DFT results

DFT-PBEsol predicts that Sn<sub>4</sub>CdPbS<sub>2</sub>Te<sub>4</sub> (Cm) has a bulk modulus K of 49 GPa.
DFT-PBEsol predicts that Fe6C3N2 (R-3m) (on the lattice of Al6C3N2) (remark: doubtful) has a bulk modulus K of 61 GPa.
DFT-r2SCAN gives Co<sub>8</sub>Ir (I4/mmm) a bulk modulus K of 213 GPa.
PET-MAD-S 1.6 (machine-learned potential) gives TlVN2 (Fd-3m) a bulk modulus K of 110 GPa.
r2SCAN+rVV10 predicts that SnBiP (C2/m) has a bulk modulus K of 53 GPa.
DFT-r2SCAN predicts that SrAu<sub>2</sub> (P6/mmm) has a bulk modulus K of 59 GPa.
PET-MAD-S 1.6 (machine-learned potential) predicts that Ca<sub>2</sub>AlVO<sub>6</sub> (Fm-3m) has a bulk modulus K of 194 GPa.
r2SCAN+rVV10 gives MnSnF<sub>6</sub> (R-3) a bulk modulus K of 28 GPa.
DFT-r2SCAN predicts that Nb<sub>5</sub>Te<sub>4</sub> (I4/m) has a bulk modulus K of 82 GPa.
DFT-r2SCAN gives FeCo<sub>5</sub> (Cmmm) a bulk modulus K of 205 GPa.
DFT-r2SCAN gives LaIrGe<sub>2</sub>Si (I4mm) a bulk modulus K of 116 GPa.
r2SCAN+rVV10 predicts that CeS<sub>2</sub>Br<sub>2</sub> (C2/m) has a bulk modulus K of 15 GPa.
DFT-r2SCAN gives V<sub>2</sub>Te<sub>3</sub> (P2<sub>1</sub>/m) a bulk modulus K of 49 GPa.
DFT-r2SCAN gives Pr<sub>3</sub>OsO<sub>7</sub> (Cmcm) a bulk modulus K of 136 GPa.
DFT-r2SCAN gives Y<sub>3</sub>Ga<sub>3</sub>Si<sub>2</sub> (Cmcm) a bulk modulus K of 82 GPa.
r2SCAN+U predicts that Bi<sub>2</sub>NiO<sub>6</sub> (P-31m) has a bulk modulus K of 127 GPa.